DFT results

## trigonal GeO2 (P-31m, trigonal)
rev-vdW-DF2 results
layer exfoliation energy: 13.6 meV/Å²

## monoclinic NbOBr2 (C2, monoclinic)
vdW-DF3-opt2 results
layer exfoliation energy: 15.3 meV/Å²

## rhombohedral InSeBr (R3m, rhombohedral)
r2SCAN+rVV10 results
layer exfoliation energy: 13.4 meV/Å²

## tetragonal CrCl2 (P-4m2, tetragonal)
r2SCAN+rVV10 results
layer exfoliation energy: 15.4 meV/Å²

## triclinic Mo2O5Cl2 (P-1, triclinic)
r2SCAN+D4 results
layer exfoliation energy: 11.8 meV/Å²

## trigonal Mg3LiS2Br3 (P3m1, trigonal)
r2SCAN+rVV10 results
layer exfoliation energy: 20.7 meV/Å²

## trigonal GeS2O8 (P-3, trigonal)
r2SCAN+D4 results
layer exfoliation energy: 12.2 meV/Å²
exfoliation energy without dispersion correction: 1.4 meV/Å²

## TaTcO4Cl4 (Cmm2)
r2SCAN+rVV10 results
layer exfoliation energy: 11.7 meV/Å²